First-principles data

Task: estimate the r²SCAN+U result for Ce$_{2}$Br$_{5}$ (P2$_{1}$/m, No. 11).
Answer: net moment 3.00 μB/formula unit

Q: What does DFT-HSE06 give for Ga$_{5}$Al$_{3}$O$_{12}$ (Cm, No. 8)?
A: The net moment is 0.00 μB/formula unit.

Q: What does DFT-PBE give for SrMgSiS4 (Ama2)?
A: The net moment is 0.00 μB/formula unit.

Task: estimate the DFT-r2SCAN result for Ni$_{3}$CuH (Pm-3m, No. 221).
Answer: net moment 1.14 μB/formula unit

Q: What does r²SCAN+rVV10 give for Cs$_{2}$CuMnI$_{5}$Cl (Fmm2, No. 42) (remark: doubtful; another spin order may be lower)?
A: The net moment is 4.0 μB/formula unit.

Q: What does MS1 give for Mn$_{2}$PtNi$_{6}$ (C2/m, No. 12) (remark: another spin order may be lower)?
A: The net moment is 12.13 μB/formula unit.

Q: What does DFT-r2SCAN give for 2H-silver nickelate (P6$_{3}$/mmc, No. 194)?
A: The net moment is 1.0 μB/formula unit.

Task: estimate the r²SCAN+rVV10 result for spinel CuZr$_{2}$S$_{4}$.
Answer: net moment 0.00 μB/formula unit

Task: estimate the DFT-r2SCAN result for Co$_{8}$Cu (I4/mmm, No. 139).
Answer: net moment 14.75 μB/formula unit

Q: What does DFT-r2SCAN give for Ti$_{2}$CdN (P-3m1, No. 164)?
A: The net moment is 0.00 μB/formula unit.

Task: estimate the DFT-r2SCAN result for CaBi$_{2}$O$_{6}$ (P4$_{2}$/mnm, No. 136).
Answer: net moment 0.00 μB/formula unit

Task: estimate the DFT-r2SCAN result for BaSrPd4 (F-43m).
Answer: net moment 0.00 μB/formula unit

Q: What does DFT-r2SCAN give for Ta4Nb2C5 (C2/m)?
A: The net moment is 0.00 μB/formula unit.

Task: estimate the r²SCAN+U result for schafarzikite (FeSb$_{2}$O$_{4}$).
Answer: net moment 0.00 μB/formula unit

Task: estimate the DFT-HSE06 result for Fe$_{2}$PtPdNi$_{2}$ (P4/mmm, No. 123) (remark: doubtful: it relaxed to a cell whose proportions differ from the given one's by over 8%; another spin order may be lower).
Answer: net moment 9.39 μB/formula unit

Task: estimate the PBE+U result for Cs2RbFe3F9 (R-3m) (remark: another spin order may be lower).
Answer: net moment 4.00 μB/formula unit

Task: estimate the r²SCAN+rVV10 result for HgSe$_{2}$ (P3$_{1}$21, No. 152).
Answer: net moment 0.00 μB/formula unit

Task: estimate the PW91+U result for NiO (R-3m).
Answer: net moment 0.00 μB/formula unit

Task: estimate the DFT-r2SCAN result for CoRhSn4 (C2/c).
Answer: net moment 0.00 μB/formula unit

Task: estimate the DFT-PBEsol result for Ti3P-type Ta$_{3}$Si.
Answer: net moment 0.00 μB/formula unit

Q: What does DFT-PBEsol give for Mo$_{2}$Co$_{3}$Ag (P-6m2, No. 187) (remark: another spin order may be lower)?
A: The net moment is 1.23 μB/formula unit.

Q: What does r²SCAN+U give for V$_{3}$OF$_{5}$ (Pmn2$_{1}$, No. 31)?
A: The net moment is 8.00 μB/formula unit.

Task: estimate the DFT-r2SCAN result for NbWO$_{4}$ (P2$_{1}$, No. 4).
Answer: net moment 0.00 μB/formula unit

Task: estimate the r²SCAN+rVV10 result for Cu$_{2}$HgSn$_{2}$O$_{4}$ (Pm, No. 6).
Answer: net moment 0.00 μB/formula unit